| Compound | Symmetry | Method | Result |
|---|---|---|---|
| rhombohedral Sn₂K₂O₃ | - | r2SCAN+rVV10 | volume of the conventional unit cell (hexagonal axes) 435.5 Å³; number of formula units Z 3 |
| Sn₈HfZn₇Cu₈Ag₈Se₃₂ | P1 | r2SCAN+rVV10 | unit cell volume 1571 Å³; number of atoms in the cell 64; volume per atom 24.55 Å³ |
| Mg4CdTe5 | P3m1 | r2SCAN | unit cell volume 680.9 Å³; number of formula units Z 2 |
| Mn2TiO6 | Pnnm | r2SCAN+U | cell volume (Z = 2) 173.9 Å³; volume per atom 9.660 Å³ |